Computed values

- Fe2ScSnO6 (P1): r2SCAN+U cell volume V 112.8 Å³, number of atoms in the cell 10
- Hg3BeSeTe3 (Pmm2): r2SCAN-L cell volume V (Z = 1) 247.6 Å³
- α-Pt<sub>2</sub>Si: HISS cell volume V (6 atoms) 90.96 Å³
- Tc3Al (P63/mmc): DFT (PBEsol) cell volume V 112.9 Å³, number of formula units Z 2
- GaNiPtRu (F-43m): DFT (r2SCAN) cell volume V (16 atoms) 217.2 Å³
- F<sub>6</sub>NO<sub>2</sub>P (C2/m): rVV10 (remark: doubtful) cell volume V 237.6 Å³, number of formula units Z 2, volume per atom 11.88 Å³
- Pb<sub>3</sub>SSe<sub>2</sub> (P2<sub>1</sub>/m): PET-OMAD-S (machine-learned potential) cell volume V 330.1 Å³, number of atoms in the cell 12
- SiGe (I-4m2): DFT (PBE) cell volume V 265.2 Å³, number of formula units Z 6
- HfZrTi2N4 (Pmm2): OFR2 cell volume V 84.63 Å³, number of formula units Z 1
- GeO<sub>4</sub>Ti (C2/m): hybrid DFT (HSE06) cell volume V (Z = 4) 259.8 Å³
- LuTe<sub>2</sub>Tl (R-3m): r2SCAN+rVV10 cell volume V (hexagonal axes) 395.5 Å³, number of formula units Z 3, volume per atom 32.96 Å³
- pyrochlore Ge<sub>2</sub>In<sub>2</sub>O<sub>7</sub>: PET-OMAD-S (machine-learned potential) cell volume V (Z = 8) 930.1 Å³, volume per atom 10.57 Å³
- ZnMoO4·H2O (P-1): DFT (r2SCAN) cell volume V (18 atoms) 210.2 Å³
- Zn4SiPo6 (C222): r2SCAN+rVV10 cell volume V (Z = 2) 701.8 Å³, volume per atom 31.90 Å³
- BaPt<sub>2</sub>Si<sub>2</sub> (Fddd): DFT (r2SCAN) cell volume V 876.4 Å³, number of formula units Z 8, volume per atom 21.91 Å³
- C<sub>3</sub>Ge<sub>2</sub>SnTi<sub>4</sub> (P3m1): DFT (PBEsol) cell volume V 162.4 Å³, number of formula units Z 1